Calculated properties

HfSTe in No. 11
functional: r2SCAN+D3(BJ)
unit-cell volume: 165.5 Å³
number of formula units Z: 2

CsGeIBr2 in No. 123
functional: r²SCAN
unit cell volume: 183.6 Å³
number of formula units Z: 1